When a (101̄1)-oriented surface of rhombohedral Pd₂CuSn₄ (space group R3̄m) (slab thickness = 11.0 Å) is calculated with HSE06 (remark: doubtful: it includes the strain energy of another functional's geometry), the surface energy is 0.7 J/m2.
When a Sn_As center in alpha-arsenic triselenide (Wyckoff position 4e (0.37, 0.2, 0.76), at the chemical potential limit most favorable to the defect) is calculated with r2SCAN+rVV10 with HSE06 band edges, the formation energy with Fermi level in mid gap is 0.76 eV.
We ran r2SCAN+rVV10 on K3YSb2Se6 (space group C2/m) and found that its energy above hull is 15 meV/atom, its cohesive energy is 3.62 eV/atom, its density is 4.44 g/cm³ and its formation energy with spin-orbit coupling is -1.209 eV/atom.
We ran r²SCAN on monoclinic K₂CdSnO₄ (space group P2/c) and found that its electronic permittivity by r2SCAN is 3.58.
We ran r²SCAN on FeB-type hafnium monoboride (space group Pnma) and found that its states at the Fermi level per eV per atom of its element (Hf 5d) is 0.62 and its states at the Fermi level per eV per atom of its element (B 2p) is 0.084.
We ran r2SCAN+rVV10 on monoclinic Fr₂Pu₃S₆ (space group C2/m) and found that its volume is 33 Å³/atom.
When FrAgO (space group I4/mmm) is calculated with r2SCAN+rVV10, the quadrupole coupling size (O) is 5.47 MHz and the highest NQR line (O) is 1.63 MHz.
We ran r²SCAN on triclinic BaSrAg₂O₈ (space group P1) (remark: doubtful) and found that its mean electron mass is 1.54 m_e.
We ran r2SCAN0 on monoclinic BaTe₄O₉ (space group C2/c) (remark: of the electrons alone, at long wavelengths) and found that its refractive index is 1.92 and its birefringence is 0.163.
When a (111)-oriented surface of CsCl-type TiFe (top layer a half-occupied layer of Fe, then Ti) is calculated with r²SCAN, the tensile surface stress averaged over directions is 3.0 N/m.
When Hf4ZrC4 (space group C2/m) is calculated with r²SCAN, the phonon-limited resistivity at 300 K along the best direction in r2SCAN is 13.94 μΩ cm, the ratio of the highest to the lowest resistivity by direction in r2SCAN is 2.71, the phonon-limited resistivity at 77 K by Ziman's formula in r2SCAN is 1.79 μΩ cm, the rise of the phonon-limited resistivity with temperature at 300 K in r2SCAN is 0.471 % per K, the Drude lifetime of the electrons at 300 K in r2SCAN is 19.1 fs and the plasma energy in r2SCAN is 3.66 eV.
We ran r²SCAN on monoclinic Li₂PbO₃ (lithium metaplumbate) (space group C2/c) and found that its mean phonon frequency (Li) is 288 cm-1, its mean phonon frequency (Pb) is 139 cm-1 and its mean phonon frequency (O) is 353 cm-1.
We ran r2SCAN with HSE06 band edges on a V_O center in monoclinic La₅O₂NS₄ (space group C2/m) (crystallographic site 4i, (x, y, z) = (0.5, 0, 0.09)) (remark: further charges may be stable) and found that its zero phonon line (hole capture at charge +1) is 1.33 eV, its relaxation energy (hole capture at charge +1) is 0.58 eV, its mean phonon energy (hole capture at charge +1) is 34 meV, its lower bound on the Huang Rhys factor (hole capture at charge +1) is 17.2, its classical barrier to nonradiative capture (hole capture at charge +1) is 0.24 eV and its emission peak if radiative (hole capture at charge +1) is 0.75 eV.
When monoclinic Tl₃Y₂NpTe₆ (space group C2/m) is calculated with r2SCAN+rVV10, the energy of formation is -1.2 eV/atom.
We ran r²SCAN on Th3Ni5 (space group P-62m) and found that its interband ε2 (3 eV) is 19 and its interband ε2 (5 eV) is 11.
When S-As-Ge glass (26 at.% As and 14 at.% Ge, balance S) is calculated with r2SCAN+rVV10 (remark: a learned potential made the glass), the mean Born charge (As) is 1.57 e, the mean Born charge (Ge) is 2.58 e and the mean Born charge (S) is -1.29 e.
When electron transport in rhombohedral Bi₃AsTe₆ (space group R3m) is calculated with r2SCAN with spin–orbit coupling (remark: The undoped crystal's own electrons and holes change the coefficient by 10 μV/K or more up to 10¹⁹ per cm³ at 300 K, up to 10¹⁹ at 600 K and up to 10²⁰ at 900 K, and the second set's often at heavier doping and lower temperature too. Those values, of which some even have their sign reversed, hang on the gap, and on giving electrons and holes the same relaxation time. r2SCAN usually makes a gap too narrow. HSE06 gives these bands a gap of 0.07 eV), the highest power factor over relaxation time (with a coefficient of at least 100 microvolt per K, 300 K) is 4.2 ×10¹⁰ W/(m K² s).
When orthorhombic IrPd₅ (space group Cmmm) is calculated with r²SCAN, the mean Bader charge (Ir) is -0.04 e and the mean Bader charge (Pd) is 0.01 e.
We ran r²SCAN on NiPdSi2 (space group Pmc21) (remark: metallic, and in good metals electrons carry most of the heat) and found that its electronic thermal conductivity by Wiedemann Franz at 300 K is 51 W/(m K), its bulk over shear modulus is 2.24, its longitudinal sound speed is 6.31 km/s, its transverse sound speed is 3.34 km/s, its mean sound speed is 3.73 km/s, its Debye temperature is 469 K and its minimum lattice thermal conductivity is 1.3 W/(m K).
When BaCeO3 (space group Pnma) is calculated with r²SCAN (remark: without LO-TO splitting), the top optical phonon is 672 cm-1.
We ran r²SCAN on orthorhombic MgTe₂O₅ (space group Pbcn) (at the r2SCAN+rVV10 geometry) and found that its electronic permittivity is 4.22.
We ran r²SCAN on hexagonal MoNiP (space group P6̄2m) and found that its plasma energy is 2.7 eV, its root mean square Fermi speed is 0.19 ×10⁶ m/s, its states of both spins at Fermi level is 0.96 per eV per atom, its electron phonon coupling lambda is 0.78, its transport electron phonon coupling is 0.76 and its phonon energy below which half of the transport coupling lies is 22 meV.
We ran r²SCAN on tetragonal Ca₂MgAu₂ (space group P4/mbm) and found that its nearest neighbours (Au–Au) is 2.93 Å, its nearest neighbours (Ca–Au) is 2.99 Å and its nearest neighbours (Mg–Au) is 2.99 Å.
When SnSbSeSF (space group C2/m) is calculated with HSE06+D3, of the electrons alone, at long wavelengths, the birefringence is 0.715 and the refractive index is 3.104.
When the O 1s level in cubic double perovskite BYNO is calculated with HSE06, the binding energy from the valence band top is 526.15 eV.
We ran r²SCAN on rhombohedral Mn₄Co₈Ga₃Al (space group R3̄m) and found that its site moments (Al) is -0.10 μB.
When Mg substituting for Ta in 2H-TaSe2 (space group P63/mmc) (1 in 8) is calculated with rVV10 (remark: doubtful: the cell may not be fully relaxed), the density of states within about 0.4 eV of the Fermi level is 0.613 states/eV per atom.
When monoclinic Rh₂ZrO₅ (space group C2/c) is calculated with r²SCAN, the volume is 12 Å³/atom.
When orthorhombic Li₂FeBr₄ (space group Cmmm) is calculated with r2SCAN+U, the bulk modulus is 23 GPa.
We ran HSE12s on B19 MoPt and found that its calculated band gap is 0.0 eV.
We ran r²SCAN on hexagonal Zr₄AlSnN₂ (space group P6̄m2) and found that its interband ε2 (0.5 eV) is 50, its interband ε2 (0.75 eV) is 34, its interband ε2 (1 eV) is 33, its interband ε2 (1.25 eV) is 25, its interband ε2 (1.5 eV) is 19 and its interband ε2 (2 eV) is 19.
When a N_O center in monoclinic Ti(SeO₃)₂ (space group P2₁/c) (reduced coordinates (0.26, 0.16, 0.17), position 4e) is calculated with HSE06 (remark: further charges may be stable), the transition level above valence band (+3/-1) is 1.89 eV and the transition level below conduction band (+3/-1) is 2.13 eV.